HSE06 run on Br6KNa3Rb2 in C2/m, #12 finished: calculated E_gap = 5.41 eV
r2SCAN run on Cd2Rb2S4Sr in C2/m, #12, (001) plane strained biaxially by -1% finished: longest Rb–X distance (X = first-shell neighbor) = 4.224 Å, (001) out-of-plane strain = 0.548 %
r2SCAN run on Ca2ZnAsP in Cmc21 (remark: signs depend on the cell's orientation) finished: piezoelectric strain coefficient d15 = -1.8 pC/N, piezoelectric strain coefficient d24 = -11.3 pC/N, piezoelectric strain coefficient d31 = -1.7 pC/N, piezoelectric strain coefficient d32 = -18.2 pC/N, piezoelectric strain coefficient d33 = 28.3 pC/N
r2SCAN run on Ag2Au3 in I4/mmm, #139 finished: plasma energy ħω_p = 8.5 eV, rms Fermi velocity √⟨v_F²⟩ = 1.36 ×10⁶ m/s, D(EF) including both spins = 0.26 per eV per atom, electron-phonon coupling parameter λep = 0.20, transport e-ph coupling strength (λtr) = 0.19, median phonon energy weighted by α_tr²F(ω)/ω = 9.3 meV
HSE06 run on CdZnO2 in Pna21, (010) surface, ending in O over CdZn, from the bulk band edges finished: surface ionization potential (IP) = 6.71 eV
r2SCAN run on B4Mn2Ti in Immm, #71 finished: average volume per atom = 8.5 Å3/atom
r²SCAN and HSE06 run on spinel FeLu2S4 finished: optical dielectric constant = 5.79, n = 2.41, birefringence = 0.000, normal-incidence reflectivity from ε∞ = 0.170, αel = 23.1 Å³ per formula unit
r²SCAN+rVV10 run on amorphous Sb37Ge24Se39 (remark: a learned potential made the glass) finished: density = 5.28 g/cm3
r²SCAN+rVV10 run on K3PaSc2Te6 in C2/m, #12 finished: average volume per atom = 33.3 Å3/atom
r2SCAN run on CuInZr2 in P4/mmm, #123 finished: reflectivity for light of wavelength 450 nm = 43 %, reflectivity for light of wavelength 550 nm = 47 %, reflectivity for light of wavelength 633 nm = 50 %, reflectivity for light of wavelength 650 nm = 52 %
r2SCAN run on Ca5Mg3 in Cmmm, #65 finished: nearest-neighbour bond length d(Ca–Mg) = 3.42 Å, nearest-neighbour spacing d(Ca–Ca) = 3.55 Å
r2SCAN run on ordered In0.75Al0.25P (11-20) surface in R-3m, #166, 5.7 Å slab finished: D(E) averaged from about 0.2 eV below to about 0.2 eV above EF = 0.500 states/eV per atom
PET-OMat-S (machine-learned potential) run on TiPtSe2Te2 in Cm (remark: doubtful: it includes the strain energy of another functional's geometry) finished: ΔHf = -0.65 eV per atom
r²SCAN+rVV10 run on amorphous Ga20Ge16S50Se14 (remark: a learned potential made the glass) finished: harmonic specific heat at 500 K = 0.455 kJ/(kg K), harmonic specific heat at 600 K = 0.461 kJ/(kg K)
HSE06 run on 2H-NiO3Sr (11-20) surface, top layer O, then SrNiO, from the bulk band edges finished: surface EA = 4.39 eV
r2SCAN run on ordered Hf0.5Zr0.5VAs in I4mm, #107 finished: average interband ε₂ between 800 and 2500 nm = 31